Computed values

When Cd2InN [P63/mmc] is calculated with PET-MAD-S 1.6 (machine-learned potential), the ΔHf is 0.31 eV/atom.
We ran HSE on Pb₄Se₂Te₃Zn [R3m] (on the lattice of Pb4CdSe2Te3) and found that its lowest zone-centre optic mode frequency (negative when imaginary) is -32.84 cm⁻¹.
When Fe₃GeHf₂ [P6₃/mmc] is calculated with r²SCAN with spin–orbit coupling, the magnetization due to electron spin is 0.61 T.
We ran GGA-PBEsol on YHfZr2 [P4/mmm] (remark: without LO-TO splitting) and found that its highest Γ-point phonon frequency is 173 cm⁻¹.
We ran HSE06 with spin–orbit coupling on hole transport in NaClO₄·2H₂O [P1̄] (remark: The holes are so heavy that they may hop rather than move in bands, which the calculation assumes) and found that its Seebeck coefficient at 300 K and a carrier concentration of 1e+18 cm⁻³ is 782 uV/K, its Seebeck coefficient at 300 K and a carrier concentration of 1e+19 cm⁻³ is 584 uV/K, its Seebeck coefficient at 300 K and a carrier concentration of 1e+20 cm⁻³ is 386 uV/K and its Seebeck coefficient at 300 K and a carrier concentration of 1e+21 cm⁻³ is 191 uV/K.
When a substitutional nitrogen impurity at the sulfur site (NS) in CaOSZn [P6₃mc] is calculated with r²SCAN with HSE06 band edges, the luminescence band width at 300 K for capture of an electron by the defect with charge 0 is 0.61 eV.
When Pb substituting for W in scheelite-type BaWO4 [I41/a] (25% Pb) is calculated with DSH (remark: doubtful), the computed widest DOS gap near the Fermi level EF is 4.074 eV.
When MgPo₂Tl₂ [Ibam] is calculated with r²SCAN+rVV10, the ΔHf is -0.41 eV/atom.
We ran r²SCAN on NpO₁₀P₂Zn₂ [C2/m] and found that its average electron effective mass is 4.40 m0.
We ran r²SCAN on Pt₄Ti₃ [R3̄] and found that its N_3d(EF) of Ti in states/(eV·Ti atom) is 0.94 and its N_5d(EF) of Pt in states/(eV·Pt atom) is 0.21.
When Pm-3m KZnF3(100) on I-42d MgSiAs2(001) is calculated with r²SCAN+rVV10 with HSE06 band edges, the valence band offset ΔEv (positive if lower in the substrate) is -3.28 eV and the conduction band offset ΔEc (positive if lower in the substrate) is 1.34 eV.
When matlockite (ClFPb) [P4/nmm] is calculated with r²SCAN with spin–orbit coupling, the SOC-induced valence-band spin splitting is 0.00 meV, the valence-band spin-splitting strength αv is 0.00 eV Å, the spin-splitting energy ΔE (CB) is 0.00 meV and the CB spin-splitting coefficient α is 0.00 eV Å.
When GePtS₃ [C2/m] (at 300 K) is calculated with r²SCAN+rVV10, the cubic anharmonic force as a percentage of the harmonic force at classical thermal displacements is 15, the percentage contribution of four-phonon processes to the scattering of heat-carrying phonons is 11 and the percentage contribution of tunneling to thermal conductivity is 0.00.
When Pt₂Rh₅W [I4/mmm] is calculated with r²SCAN, the rigidity modulus is 145 GPa, the Young's modulus (Y) is 371 GPa, the Poisson's coefficient ν is 0.28, the density is 15.8 g/cm³, the bulk modulus (K) is 284 GPa and the universal anisotropy index (5G_V/GR + KV/KR − 6) is 0.24.
When an atomically thin sheet of HSe₂V (two layers, parallel, Se over Se) is calculated with DFT-LDA, the adhesion energy between the two layers is 0.100 J m-2.
When B₂CaFe₂O₇ [R32] is calculated with HSE, the computed energy gap is 4.49 eV.
We ran r²SCAN on Li₃NbS₃Te [R3m] (+2% biaxial strain in the (0001) plane, other dimensions held) and found that its lowest zone-centre optic mode frequency (negative when imaginary) is 60.29 cm⁻¹, its mean high-frequency relative permittivity is 3.259, its n_avg (long-wavelength limit, mean over directions) is 1.805 and its birefringence Δn (ne − no) is 0.091.
When Al₃PS₆ [P31m] is calculated with r²SCAN+rVV10, the density is 2.34 g/cm³ and the energy of cohesion is 4.27 eV/atom.
We ran GGA-PBEsol on Fe5B2 [Cmmm] and found that its ρ (I ∥ a) at 300 K is 15 μΩ·cm, its ρb(300 K) is 20 μΩ·cm and its ρ (I ∥ c) at 300 K is 16 μΩ·cm.
We ran GGA-PBEsol on Ag₂CO₃ [P2₁/m] (+1.5% uniaxial strain along [100], other dimensions held) and found that its strain energy per atom is 0.219 meV/atom and its stress along the uniaxial loading direction (positive for tension) is 0.827 GPa.
We ran r²SCAN with spin–orbit coupling on HgO₆V₂ [Pbca] and found that its SOC-induced valence-band spin splitting is 0.00 meV, its valence-band spin-splitting strength αv is 0.00 eV Å, its spin-splitting energy ΔE (CB) is 0.00 meV and its CB spin-splitting coefficient α is 0.00 eV Å.
When Zr2Rh3Zn [P-3m1] is calculated with r²SCAN (remark: elastically unstable), the elastic stiffness constant C11 is 232 GPa, the elastic stiffness constant C12 is 180 GPa, the elastic stiffness constant C13 is 137 GPa, the elastic stiffness constant C33 is 270 GPa, the elastic stiffness constant C44 is 1.2 GPa and the elastic stiffness constant C14 is 44.9 GPa.
We ran r²SCAN on B₃FrH₁₂Sr [P2₁2₁2] and found that its Fr-site Vzz is 7.03 ×10²¹ V/m², its asymmetry parameter η of the Fr EFG tensor is 0.58, its Sr-site Vzz is 0.82 ×10²¹ V/m², its asymmetry parameter η of the Sr EFG tensor is 0.35, its unsigned quadrupole coupling constant (QCC) of Sr is 6.02 MHz and its maximum strontium nuclear quadrupole resonance (NQR) frequency is 0.993 MHz.
When RbNa3(NO3)4 [R32] is calculated with r²SCAN shifted to the HSE06 gap, the threshold energy for direct absorption of 1 per micrometer is 5.65 eV, the computed blueshift of the absorption onset from the bandgap is 0.69 eV, the threshold energy for direct absorption of 10 per micrometer is 6.52 eV, the direct optical absorption coefficient α at λ = 589 nm is 0.00 per μm and the η_max of an ideal 0.5 μm thick solar cell (direct transitions only) is 0.0 %.
We ran r²SCAN+rVV10 on single-layer GaSe contacted by Ti₃C₂Cl₂ and found that its energy per unit area to separate the interface into unrelaxed slabs is 0.225 J m-2, its height of the monolayer above the substrate surface is 3.46 angstrom, its work function Φ of the contact is 4.53 eV and its vacuum level shift on adding the 2D layer is 0.0527 eV.
When PuRb₂Se₆U [Fm3̄m] is calculated with r²SCAN+rVV10, the N_6d(EF) of U in states/(eV·U atom) is 0.016, the N_5f(EF) of U in states/(eV·U atom) is 0.53, the N_6d(EF) of Pu in states/(eV·Pu atom) is 0.011, the N_5f(EF) of Pu in states/(eV·Pu atom) is 1.90 and the N_4p(EF) of Se in states/(eV·Se atom) is 0.10.
We ran DFT-LDA on CuP₂SbTi₂ [Pmm2] and found that its computed energy gap is 0.00 eV.
When Ag₂AlCa [P6₃/mmc] is calculated with PBEsol+D3(BJ) (remark: doubtful: it includes the strain energy of another functional's geometry), the ΔHf is -0.24 eV/atom.
When Ge₈Yb₃ [P1̄] is calculated with r²SCAN, the n(Yb 5d) per atom summed over filled states is 1.9, the occupied Yb 5d band center relative to the Fermi level is -4.08 eV, the n(Yb 4f) per atom summed over filled states is 13.7, the occupied Yb 4f band center relative to the Fermi level is -0.32 eV, the n(Ge 4s) per atom summed over filled states is 1.3 and the occupied Ge 4s band center relative to the Fermi level is -8.46 eV.
We ran r²SCAN on Ca2NiZn [P21/m] and found that its Bader volume averaged over Ca sites is 16.4 Å³, its Bader volume averaged over Ni sites is 31.9 Å³ and its Bader volume averaged over Zn sites is 30.6 Å³.
When La₂PPd₄Sb₃ [P4̄m2] is calculated with HSE, the computed band gap in the presence of spin-orbit coupling is 0.00 eV.
We ran r²SCAN on B₂S₄Sr [Cccm] (at 600 K) and found that its median group velocity vg of the heat carriers in the direction of maximum thermal conductivity is 4.1 km/s and its median relaxation time τ of the heat carriers in the direction of maximum thermal conductivity is 1.9 ps.